DFT-r2SCAN gives Tl2Rh2US6 (space group C2/m, No. 12) a magnetic moment per atom of 0.00 μB/atom.
DFT-r2SCAN predicts that NaCoTiSe3 (space group P21/m, No. 11) has a magnetic moment per atom of 0.00 μB/atom.
DFT-r2SCAN gives Co5Al2GeB2 (space group P4/mbm, No. 127) a magnetic moment per atom of 0.16 μB/atom.
DFT-r2SCAN gives Eu3Ir2H12 (space group P-3m1, No. 164) a magnetic moment per atom of 1.24 μB/atom.
HSE12s gives Fe2Ni2Ga (space group R-3m, No. 166) a magnetic moment per atom of 1.68 μB/atom.
DFT (LDA) gives Pt3Ge2 (space group Pnma) a magnetic moment per atom of 0.00 μB/atom.
DFT-r2SCAN gives Sn(SeO3)2 (space group P21/c) a magnetic moment per atom of 0.00 μB/atom.
DFT-r2SCAN predicts that K4AtO5 (space group I4, No. 79) has a magnetic moment per atom of 0.00 μB/atom.
r2SCAN+U gives Ag3PuI2F6 (space group C2/m, No. 12) a magnetic moment per atom of 0.25 μB/atom.
DFT-r2SCAN gives La2MgIn2 (space group C2/m, No. 12) a magnetic moment per atom of 0.10 μB/atom.
r2SCAN+rVV10 gives Ho10In3Bi3 (space group P-62m, No. 189) (remark: 4f moments left out; the magnetic order is undecided) a magnetic moment per atom of 0.05 μB/atom.
DFT-r2SCAN predicts that Ba2Mg3Zn (space group R-3m, No. 166) has a magnetic moment per atom of 0.07 μB/atom.